Calculations on Mo$_{6}$FeRh$_{3}$N$_{2}$ in P2$_{1}$, no. 4 with DFT-r2SCAN yield a unit-cell volume of 310.6 Å³ and a number of atoms in the cell of 24. Calculations on BaInAs in P4/nmm, no. 129 with DFT-r2SCAN yield a unit-cell volume of 211.7 Å³ and a number of formula units Z of 2. Calculations on L12 Ni$_{3}$Pt in Pm$\bar{3}$m, no. 221 with DFT-r2SCAN yield a unit-cell volume of 47.52 Å³, a number of formula units Z of 1 and a volume per atom of 11.88 Å³. With DFT-r2SCAN, we obtain for Hf$_{4}$InC$_{2}$As in P$\bar{6}$m2, no. 187 a unit-cell volume of 133.9 Å³, a number of atoms in the cell of 8 and a volume per atom of 16.74 Å³. Calculations on Ba3Cr2O8 in R-3m with r2SCAN+rVV10 yield a unit-cell volume (hexagonal axes) of 601.4 Å³ and a number of atoms in the cell of 39. Calculations on Ti3RuRh2 in P4/mmm with DFT-PBEsol yield a unit-cell volume of 85.87 Å³ and a number of formula units Z of 1. With rSCAN, we obtain for beta-elemental tin in I4$_{1}$/amd, no. 141 a unit-cell volume (4 atoms) of 109.9 Å³. With r2SCAN+rVV10, we obtain for CsK$_{2}$ScP$_{2}$O$_{8}$ in P$\bar{3}$m1, no. 164 a unit-cell volume of 202.8 Å³ and a number of formula units Z of 1. Calculations on Cd2C in Fm-3m with DFT-PBEsol yield a unit-cell volume of 194.2 Å³ and a number of atoms in the cell of 12. With BLYP, we obtain for RhIn$_{2}$ in I4/mcm, no. 140 a unit-cell volume (Z = 4) of 269.3 Å³. Calculations on ZnBH$_{5}$ in C2/c, no. 15 with DFT-r2SCAN yield a unit-cell volume (28 atoms) of 231.3 Å³. Calculations on alpha-dimanganese trioxide in Ia$\bar{3}$, no. 206 with DFT-r2SCAN yield a unit-cell volume (80 atoms) of 835.6 Å³. Calculations on SrCaCuSi3 in Fmmm with DFT-r2SCAN yield a unit-cell volume (Z = 8) of 1029 Å³. With DFT-r2SCAN, we obtain for Zr5ReOs4 in P4/m a unit-cell volume of 175.7 Å³, a number of atoms in the cell of 10 and a volume per atom of 17.57 Å³. Calculations on LiCu in R$\bar{3}$m, no. 166 with DFT-PBE yield a unit-cell volume (hexagonal axes) of 78.07 Å³ and a number of formula units Z of 3. Calculations on LiBaB9O15 in R-3c with DFT-PBE yield a unit-cell volume (hexagonal axes, 156 atoms) of 1856 Å³. With DFT-r2SCAN, we obtain for CaAg2Ge2 in I4/mmm a unit-cell volume of 203.7 Å³ and a number of atoms in the cell of 10. Calculations on B$_{4}$AlSb$_{3}$As$_{2}$ in Imm2, no. 44 with PET-OMAD-S (machine-learned potential) yield a unit-cell volume of 355.8 Å³, a number of atoms in the cell of 20 and a volume per atom of 17.79 Å³. With PBE+U, we obtain for SrCrSi$_{2}$O$_{7}$ in Cmcm, no. 63 a unit-cell volume of 565.4 Å³, a number of formula units Z of 4 and a volume per atom of 12.85 Å³. With PET-MAD-S 1.6 (machine-learned potential), we obtain for Cd$_{3}$SeTe$_{2}$ in P3m1, no. 156 a unit-cell volume (12 atoms) of 397.0 Å³. With PET-OMAD-S (machine-learned potential), we obtain for PdCu5 in C2/m a unit-cell volume of 143.6 Å³ and a number of formula units Z of 2. With DFT-PBEsol, we obtain for K$_{2}$TeBr$_{4}$I$_{2}$ in C2/m, no. 12 a unit-cell volume (Z = 2) of 650.5 Å³. Calculations on AlB$_{3}$P$_{4}$ in P$\bar{4}$3m, no. 215 with DFT-r2SCAN yield a unit-cell volume (8 atoms) of 110.8 Å³. With DFT-r2SCAN, we obtain for La$_{4}$AgAu$_{3}$ in Pm, no. 6 a unit-cell volume (Z = 1) of 222.7 Å³ and a volume per atom of 27.84 Å³.